Simulation summary

LiIr (space group P-6m2); r2SCAN; density 12.48 g/cm³; cohesive energy 4.61 eV atom⁻¹; density of states at the Fermi level 0.54 per eV per atom
LuCuTe2 (space group P3m1); r²SCAN+rVV10; density 7.58 g/cm³; ΔE vs. competing phases 37 meV atom⁻¹; cohesive energy 4.37 eV atom⁻¹
hexagonal GeSb2Te4; optB86b-vdW; density 6.33 g/cm³; vs experiment: density 6.467 g/cm³ (stable, layered, calculated from lattice parameters)
MgNi4Cu (space group F-43m); PBEsol; density 7.52 g/cm³; density of states at the Fermi level 0.92 per eV per atom
LiRuSe2 (space group Cm), no spin; r2SCAN; density 5.65 g/cm³; cohesive energy 3.82 eV atom⁻¹; density of states at the Fermi level 1.138 per eV per atom
Na2CaSiO4 (space group Pc); PBEsol; density 2.60 g/cm³; vs experiment: Na2CaSiO4 (isometric, P213): density 2.79 g/cm³
MgNi2Ga (space group Fm-3m); r2SCAN; density 7.01 g/cm³; ΔE vs. competing phases 41 meV atom⁻¹; cohesive energy 3.77 eV atom⁻¹; density of states at the Fermi level 0.56 per eV per atom
MgCd2TeS2 (space group I-4m2); r2SCAN; density 4.46 g/cm³; ΔE vs. competing phases 51 meV atom⁻¹; cohesive energy 2.97 eV atom⁻¹
CsKPd (space group Pnma); PBE; density 3.72 g/cm³; ΔE vs. competing phases 55 meV atom⁻¹; cohesive energy 1.71 eV atom⁻¹
CsMn2F6 (space group Imma); r²SCAN+U; density 3.97 g/cm³; ΔE vs. competing phases -1 meV atom⁻¹
La2Ni2Cl (space group P-6m2); r²SCAN+rVV10; density 6.21 g/cm³; ΔE vs. competing phases -9 meV atom⁻¹; cohesive energy 4.92 eV atom⁻¹; density of states at the Fermi level 0.87 per eV per atom
Mn2NiSb (space group P4/nmm); r²SCAN+rVV10; density 8.26 g/cm³; ΔE vs. competing phases 144 meV atom⁻¹; cohesive energy 3.80 eV atom⁻¹; density of states at the Fermi level 0.52 per eV per atom
ScTlSeS (space group P2/m), 1 + 1 superlattice; PBEsol; density 6.331 g/cm³; average distance from each atom to its closest neighbor 2.751 angstrom; a 6.606 angstrom; b-axis length 3.818 angstrom; cell length c 7.816 angstrom; lattice angle β of the conventional cell 106.5 deg
CaPdH2 (space group Cmcm); r2SCAN; density 4.70 g/cm³; ΔE vs. competing phases 97 meV atom⁻¹; cohesive energy 3.24 eV atom⁻¹; density of states at the Fermi level 0.05 per eV per atom
ScNi2GaAl4 (space group I4/mmm); r2SCAN; density 4.87 g/cm³; ΔE vs. competing phases 40 meV atom⁻¹; cohesive energy 4.41 eV atom⁻¹; density of states at the Fermi level 0.34 per eV per atom
K2NiO3 (space group Cmcm); r2SCAN; density 2.91 g/cm³; cohesive energy 3.71 eV atom⁻¹